{"formula": "Cs₂LiAmCl₆", "sg": "Fm3̄m", "xc": "r²SCAN+rVV10", "EFG V_zz (Cs) [×10²¹ V/m²]": -0.28, "electric field gradient asymmetry η at the cesium nucleus": 0.00, "Cs NQCC (absolute value) [MHz]": 0.023, "highest Cs NQR frequency [MHz]": 0.005, "EFG V_zz (Li) [×10²¹ V/m²]": 0.00, "EFG V_zz (Cl) [×10²¹ V/m²]": 3.86}
{"formula": "Rb₃NaH₄Po₄", "sg": "Imm2", "xc": "GGA-PBEsol", "ΔE_f [eV per atom]": -0.42}
{"formula": "BiHgN", "sg": "C2/m", "xc": "r²SCAN+rVV10", "ΔE_f [eV per atom]": 0.14}
{"formula": "V2Co21B6", "sg": "Fm-3m", "xc": "r²SCAN", "dν/dP of the highest-wavenumber mode [cm-1/GPa]": 4.2, "Gruneisen parameter of the highest phonon mode": 1.66, "K_0 [GPa]": 234}
{"formula": "Ti7Co3", "sg": "P63mc", "xc": "r²SCAN", "unscreened Drude plasma frequency ħω_p [eV]": 1.67, "smallest principal Drude plasma energy ħω_p [eV]": 1.56, "lowest plasmon energy ħω_pl [eV]": 17.16, "Q_LSP (−ε′/ε″) at 633 nm": 0.03, "solar absorptance of an opaque sample [%]": 38, "luminous transmittance of a 10 nm thick film [%]": 18}
{"formula": "Ir(001) on WO3(−101) (monoclinic tungsten trioxide structure)", "xc": "r²SCAN+rVV10 with HSE06 band edges", "Schottky barrier height for electrons [eV]": 0.0632}
{"formula": "TaSe2S", "sg": "Cmcm", "xc": "r²SCAN+rVV10", "Ta 5d PDOS per atom integrated over occupied states": 3.8, "Se 4p PDOS per atom integrated over occupied states": 4.2, "DOS-weighted average of E − E_F over occupied Se 4p states [eV]": -2.90, "S 3p PDOS per atom integrated over occupied states": 4.4, "DOS-weighted average of E − E_F over occupied S 3p states [eV]": -2.87}
{"formula": "SrZnPt2Sn", "sg": "I-4m2", "xc": "GGA-PBEsol", "resistivity–mean free path product in the basal plane [10⁻¹⁶ Ω m²]": 10.61, "(ρλ)_c [10⁻¹⁶ Ω m²]": 16.47, "polycrystalline Poisson's ratio ν (Hill average)": 0.392, "polycrystalline longitudinal elastic wave velocity v_l [km s⁻¹]": 3.538, "transverse elastic wave velocity in the polycrystal [km s⁻¹]": 1.490, "θ_D^el [K]": 181.7}
{"formula": "Cu3VTeS3", "sg": "R3m", "case": "(10-11) surface, ending in half a plane of Cu over Te, from the bulk band edges", "xc": "r²SCAN", "surface ionization potential [eV]": 4.30}
{"formula": "FeRhSn₄", "sg": "I422", "xc": "r²SCAN", "mean Fe Bader volume [Å³]": 13.6, "mean Rh Bader volume [Å³]": 18.9, "mean Sn Bader volume [Å³]": 21.4}
{"formula": "GaSi23", "sg": "Pm-3n", "case": "(100) surface, ending in 2 Si over 4 Si", "xc": "r²SCAN", "work function φ [eV]": 4.98}
{"formula": "Na₂Tl₃PuO₆", "sg": "C2/m", "xc": "r²SCAN", "hole effective mass along a direction 2° from [101] [m_e]": 0.79, "m_h* along b [m_e]": 0.97, "hole effective mass along a direction 2° from [101̄] [m_e]": 1.2}
{"formula": "VMoPt₁₄", "sg": "P4/mmm", "case": "neutral platinum vacancy (site 4 of 5), simulation box of 32 atoms", "xc": "HSE", "remark": "doubtful: the cells may be in different spin or electronic states, so their differences needn't come from the stated change", "D(E) averaged from about 0.4 eV below to about 0.4 eV above E_F [states/eV per atom]": 0.689, "electron spin polarization in an energy window around E_F [%]": 5.98, "total spin magnetic moment of the cell [μ_B]": 2.969}
{"formula": "Gd₂V₂O₇", "sg": "Fd3̄m", "xc": "r²SCAN", "ΔE_f [eV per atom]": -3.18}
{"formula": "AuSnSb", "sg": "P4₂22", "xc": "optPBE-vdW", "average volume per atom [Å^3/atom]": 27.2}
{"formula": "α-titanium", "xc": "GGA-PBEsol", "bulk modulus B_0 [GPa]": 119, "experiment": "bulk modulus 105.1 GPa (isothermal)"}
{"formula": "Ag2CoSnS4", "sg": "I-42m", "case": "+1.6% biaxial strain in the (100) plane", "xc": "r²SCAN", "average volume per atom [Å^3/atom]": 22.6}
{"formula": "orthorhombic gallium sesquiselenide", "case": "at 600 kelvin", "xc": "r²SCAN+rVV10", "frequency at 50% cumulative lattice thermal conductivity for 100 nm grains [cm⁻¹]": 54, "frequency at 90% cumulative lattice thermal conductivity for 100 nm grains [cm⁻¹]": 102}
{"formula": "Hf2N2Te", "sg": "P63/mmc", "xc": "TASK", "D(E) averaged from about 0.2 eV below to about 0.2 eV above E_F [states/eV per atom]": 0.039}
{"formula": "C8H10ClN3O", "sg": "P-1", "xc": "r²SCAN+rVV10", "Bader partial charge averaged over C sites [e]": 0.24, "Bader partial charge averaged over H sites [e]": 0.30, "Bader partial charge averaged over O sites [e]": -1.23, "Bader partial charge averaged over N sites [e]": -0.96, "Bader partial charge averaged over Cl sites [e]": -0.77}
{"formula": "KIrSe₂", "sg": "R3m", "xc": "SevenNet-l3i5 (machine-learned potential)", "stiffness matrix element C44 [GPa]": 19.78, "polycrystalline Poisson's ratio ν (Hill average)": 0.320, "polycrystalline longitudinal elastic wave velocity v_l [km s⁻¹]": 3.676, "transverse elastic wave velocity in the polycrystal [km s⁻¹]": 1.891, "θ_D^el [K]": 218.7}
{"formula": "Hf₃O₃N₂", "sg": "Cm", "case": "nitrogen self-interstitial", "xc": "DD-RSH-CAM", "acceptor ionization energy (0/1-) [eV]": 2.43, "(0/1-) acceptor level below the conduction band [eV]": 2.80, "(1-/3-) transition level above the valence band [eV]": 3.13, "(1-/3-) transition level below the conduction band [eV]": 2.10}
{"formula": "YCoC₂", "sg": "Cc", "xc": "r²SCAN", "calculated energy band gap [eV]": 0.00}
{"formula": "Hf₃ZrSe₆Te₂", "sg": "P2/m", "xc": "r²SCAN+D3(BJ)", "D(E) averaged from about 0.4 eV below to about 0.4 eV above E_F [states/eV per atom]": 0.144}
{"formula": "Na₃TcO₄", "sg": "P2/c", "xc": "r²SCAN", "ΔE_f [eV per atom]": -1.79}
{"formula": "C₁₄H₁₄F₂N₂OZn", "sg": "P1̄", "xc": "rVV10", "calculated lowest direct bandgap [eV]": 1.822}
{"formula": "HfSeTe", "sg": "P3m1", "case": "+3.6% uniaxial deformation along [112̄0]", "xc": "r²SCAN+rVV10", "D(E) averaged from about 0.2 eV below to about 0.2 eV above E_F [states/eV per atom]": 0.164}
{"formula": "MgPb₂SnSe₄", "sg": "C2/m", "xc": "GGA-PBEsol", "wavenumber of the lowest-lying optical phonon at the Brillouin zone centre (negative if imaginary) [cm⁻¹]": 48.20}
{"formula": "CaNi5In", "sg": "R-3m", "xc": "r²SCAN", "average volume per atom [Å^3/atom]": 14.2}
{"formula": "Ba₃Hf₂TiO₉", "sg": "P3̄m1", "case": "hole-type charge carriers", "xc": "HSE06+SOC", "thermoelectric power (TEP) at 300 K with doping of 1e+18 per cubic centimetre [uV/K]": 739, "thermoelectric power (TEP) at 300 K with doping of 1e+19 per cubic centimetre [uV/K]": 541, "thermoelectric power (TEP) at 300 K with doping of 1e+20 per cubic centimetre [uV/K]": 344, "thermoelectric power (TEP) at 300 K with doping of 1e+21 per cubic centimetre [uV/K]": 160}
{"formula": "RbAuS", "sg": "Cmcm", "xc": "r²SCAN+rVV10", "calculated smallest direct band-gap energy E_g,dir [eV]": 2.52, "calculated band-gap energy (incl. SOC) [eV]": 2.12}
{"formula": "CdSnBi₂", "sg": "Fm3̄m", "xc": "r²SCAN+rVV10", "calculated energy band gap [eV]": 0.00}